When BiIn3S6 in P21/m is calculated with r2SCAN+rVV10, the vibrational contribution to the entropy at 50 K is 54 J/(mol K), the vibrational contribution to the entropy at 100 K is 130 J/(mol K), the vibrational contribution to the entropy at 200 K is 257 J/(mol K), the vibrational contribution to the entropy at 298 K is 346 J/(mol K), the vibrational contribution to the entropy at 600 K is 513 J/(mol K) and the vibrational contribution to the entropy at 1000 K is 639 J/(mol K).
We ran r2SCAN+rVV10 on CmHBr₂ in P6₃/mmc, No. 194 and found that its vibrational contribution to the entropy at 50 K is 0.59 k_B per atom, its vibrational contribution to the entropy at 100 K is 1.61 k_B per atom, its vibrational contribution to the entropy at 200 K is 2.99 k_B per atom, its vibrational contribution to the entropy at 298 K is 3.90 k_B per atom, its vibrational contribution to the entropy at 600 K is 5.65 k_B per atom and its vibrational contribution to the entropy at 1000 K is 7.08 k_B per atom.
When SnAlZr₆ in P4/mmm, No. 123 is calculated with r²SCAN, the convex hull distance ΔE_hull is 25 meV/atom, the E_coh per atom is 5.47 eV/atom, the N(EF) is 0.80 per eV per atom, the γ_bare is 15.12 mJ/(mol K²), the mass density is 6.66 g/cc and the formation enthalpy with spin-orbit coupling is -0.349 eV/atom.
We ran r²SCAN on Sn₇Fe₃ in Im-3m, No. 229 and found that its convex hull distance ΔE_hull is 228 meV/atom, its E_coh per atom is 3.45 eV/atom, its N(EF) is 0.62 per eV per atom, its γ_bare is 14.7 mJ/(mol K²), its mass density is 7.90 g/cc and its formation enthalpy with spin-orbit coupling is 0.230 eV/atom.